{"formula": "monoclinic Co2Tb3Ge4", "sg": "C2/m, no. 12", "xc": "r²SCAN", "net magnetic moment excluding 4f moments [μB per formula unit]": 0.00}